Computed values

PBEsol, with HSE06's band energies predicts that tetragonal CdZnTe2 (space group I-42d) (carriers: electrons) has an acoustic-mode share of the resistance to electron transport, to the nearest 5 percent of 0.00 % and a DOS effective mass m*d of electrons with HSE06 band energies of 0.11 m_e.